DFT results

With HSE12s, we obtain for titanium monosilicide (space group Pm-3m, No. 221) a volume of the unit cell of 29.35 Å³ and a number of formula units Z of 1.